Simulation summary

compound & space group & system & functional & remark & result \\
\hline
copper molybdate-III & P-1, triclinic & (001) surface, outermost layer O, subsurface O and Mo, from the bulk band edges & HSE06 hybrid DFT & - & surface ionization energy 9.7 eV \\
ScHfN & P3m1, trigonal & - & r2SCAN meta-GGA & the magnetic order is undecided & largest atomic moment 0.11 μB; magnetisation 0.08 T; size of the spin polarisation at Fermi level 55 % \\
a-Te76As16In8 & - & - & r2SCAN+rVV10 & a learned potential made the glass; this method failed its lab check; its conductivities tend to be low & Allen-Feldman thermal conductivity (100 K) 0.121 W/(m K); Allen-Feldman thermal conductivity (150 K) 0.125 W/(m K); Allen-Feldman thermal conductivity (200 K) 0.126 W/(m K); Allen-Feldman thermal conductivity (250 K) 0.127 W/(m K); Allen-Feldman thermal conductivity (400 K) 0.128 W/(m K); Allen-Feldman thermal conductivity (500 K) 0.128 W/(m K) \\
MoPdAg2 & C2/m, monoclinic & - & r2SCAN meta-GGA & - & density 10.69 g/cm³; energy above competing phases 45 meV/atom; cohesive energy 3.88 eV/atom; states at Fermi level 0.41 per eV per atom \\
zinc-blende Si0.5Ge0.5 & - & As_Si-H_i, an ordered alloy & HSE06 hybrid DFT & As_Si–H_i(0) can rearrange into a lower defect; As_Si–H_i can rearrange into a lower defect & binding energy (positive if they attract) (As_Si(+1) + H_i(-1) → As_Si–H_i(0)) 0.49 eV \\
Yb2SiS4 & P21/m, monoclinic & - & r2SCAN meta-GGA & - & energy above hull 62 meV/atom; cohesive energy 4.60 eV/atom; density 5.52 g/cm³; formation energy with spin-orbit coupling -1.643 eV/atom \\
Y2Rh3Ga & R-3m, rhombohedral & - & r2SCAN meta-GGA & - & nearest neighbours (Rh–Ga) 2.54 Å; nearest neighbours (Y–Rh) 2.89 Å \\
K3Hg(NO2)4(NO3) & Pnma, orthorhombic & - & r2SCAN meta-GGA & - & electron mass (along b) 19 m_e; electron mass (along c) 35 m_e \\